According to DFT-r2SCAN, P incorporated on the O site in non-crystalline ZrO₂ (site-averaged, E_F at the VBM, relative to black P and molecular O₂) (remark: the same calculation in HSE06 failed its lab check; a learned potential made the glass) has a formation energy of the +1 charge state of 4.62 eV, a formation energy of the 0 charge state of 7.71 eV and a formation energy of the -1 charge state of 9.89 eV.

According to DFT-r2SCAN, N incorporated on the O site in non-crystalline Al₂SiO₅ (mean of the individual site values, E_F at the valence band top, Δμ = 0 relative to the N₂ and O₂ molecules) (remark: the same calculation in HSE06 failed its lab check; a learned potential made the glass) has a formation energy of the +1 charge state of 4.76 eV, a formation energy of the 0 charge state of 5.05 eV and a formation energy of the -1 charge state of 6.66 eV.